DFT results

| Formula | Symmetry | Case | Functional | Volume per atom [Å3/atom] |
|---|---|---|---|---|
| In₂Ga₂P₃As | Pm, No. 6 | -0.75% isotropic strain within the (001) plane | SevenNet-l3i5 (machine-learned potential) | 24.0 |
| MgPd2Si | Pnma | - | r2SCAN | 15.6 |
| KSrCrO4 | Pnma | - | r²SCAN+U | 15.2 |
| Li4CrV3O8 | R-3m | - | r²SCAN+U | 8.9 |
| YCo2NiGa4 | R-3m | -1.5% uniaxial strain along [0001] | HISS | 14.5 |
| Sr₄NbSb₃O₁₄ | Cm, No. 8 | - | SevenNet-l3i5 (machine-learned potential) | 14.6 |
| MoTc4Si3 | I4/mcm | - | r2SCAN | 13.4 |
| VO(SeO₃) | P2₁/c, No. 14 | - | r2SCAN | 12.9 |